## AsInSe (Pnma)
HSE06 with spin-orbit coupling results
inversion energy by HSE06 (negative if inverted): 1.68 eV
band gap by HSE06 with spin-orbit coupling: 1.16 eV
topological band gap by HSE06: 0.00 eV